compound; space group; theory; remark; result
La2AsBi; Imma, no. 74; GGA-PBEsol; -; "unit cell volume 1018 Å³; number of formula units Z 8"
Rb3K4LiI8; R-3m, no. 166; r²SCAN+rVV10; -; "unit cell volume (hexagonal axes) 2080 Å³; number of atoms in the cell 48; volume per atom 43.34 Å³"
InSbTe2Se; P21/m, no. 11; r²SCAN+D3(BJ); -; "unit-cell volume 340.1 Å³; number of formula units Z 2"
Ta2Nb3As2P3; P63/mmc, no. 194; r²SCAN; -; unit cell volume (20 atoms) 330.6 Å³
La2RuAl3; R-3m; GGA-PBE; -; "cell volume (hexagonal axes) 378.0 Å³; number of formula units Z 3; volume per atom 21.00 Å³"
TiTaFe2Ir2Al2; P-4m2, no. 115; r²SCAN; -; cell volume (Z = 1) 110.2 Å³
PdOsS3; Pca21; r²SCAN+rVV10; -; conventional cell volume (Z = 16) 1238 Å³
TaAlPt4; F-43m, no. 216; HSE; -; "conventional cell volume (24 atoms) 390.7 Å³; volume per atom 16.28 Å³"
Li9Al13Cr6O30; P-1, no. 2; r²SCAN+U; -; unit-cell volume (Z = 1) 515.0 Å³
A15 Nb3Al; Pm-3n; B3LYP; -; "unit cell volume 141.3 Å³; number of formula units Z 2; volume per atom 17.66 Å³"
Ti2NP; P63/mmc; GGA-PBEsol; -; "cell volume V 94.60 Å³; number of formula units Z 2"
Cu2GaAlTe4; I-42m; r²SCAN; -; "unit cell volume 437.6 Å³; number of atoms in the cell 16; volume per atom 27.35 Å³"
L12 LaSn3; -; GGA-PBEsol; -; "volume of the conventional unit cell (Z = 1) 105.9 Å³; volume per atom 26.48 Å³"
GaTh2Hf3N3; Cmcm; r²SCAN; -; "volume of the unit cell (36 atoms) 610.2 Å³; volume per atom 16.95 Å³"
Ti3VFe4Co4Si4; Fm-3m, no. 225; r²SCAN; -; unit cell volume (Z = 8) 1464 Å³
Hf8Ir4As3P; Cm, no. 8; PET-OMat-S (machine-learned potential); -; "unit-cell volume 599.0 Å³; number of formula units Z 2"
Ba3MnSb2O9; C2/c; r²SCAN+U; -; "volume of the conventional unit cell 886.2 Å³; number of formula units Z 4; volume per atom 14.77 Å³"
KBaBAs2O8; Cc, no. 9; r²SCAN; -; "cell volume V 808.6 Å³; number of atoms in the cell 52"
CuCdInS3; Cm, no. 8; PET-OMAD-S (machine-learned potential); -; "conventional cell volume 264.0 Å³; number of formula units Z 2; volume per atom 22.00 Å³"
MgS; I-43m, no. 217; LAK; -; "unit cell volume 452.3 Å³; number of formula units Z 8; volume per atom 28.27 Å³"
Mn2Fe; P-62m; r²SCAN; -; "unit cell volume 125.2 Å³; number of formula units Z 3; volume per atom 13.91 Å³"
alpha-NaSbS2; -; DFT-LDA; -; unit cell volume (16 atoms) 351.5 Å³
Ag2NiFeF7; Imma, no. 74; r²SCAN+U; -; volume of the conventional unit cell (44 atoms) 580.8 Å³
Y4RuGa12; Im-3m, no. 229; r²SCAN; -; unit cell volume (34 atoms) 629.0 Å³
V5AlC2; P-6m2, no. 187; PET-OMAD-S (machine-learned potential); -; cell volume V (8 atoms) 91.91 Å³
RbAu3BrICl2; P4/mmm, no. 123; PET-OMat-S (machine-learned potential); doubtful: it relaxed to a cell whose proportions differ from the given one's by over 8%; volume of the unit cell (Z = 1) 253.4 Å³
antiperovskite Mn4N; Pm-3m, no. 221; PET-OMat-S (machine-learned potential); -; "volume of the unit cell 52.60 Å³; number of formula units Z 1"
ZnTe; F-43m, no. 216; bond-order (force field); -; volume of the conventional unit cell (Z = 4) 219.1 Å³
Tl4MgTe3; I4/mcm, no. 140; r²SCAN+rVV10; -; "conventional cell volume 972.5 Å³; number of formula units Z 4; volume per atom 30.39 Å³"
wurtzite CdS; P63mc; GGA-PBE; -; unit cell volume (Z = 2) 104.4 Å³
SnGe2Te3; P-3m1; GGA-PBE; -; "volume of the conventional unit cell 172.7 Å³; number of atoms in the cell 6"
Hg4SSeTe2; P-42m, no. 111; r²SCAN; -; "cell volume V 253.0 Å³; number of formula units Z 1; volume per atom 31.63 Å³"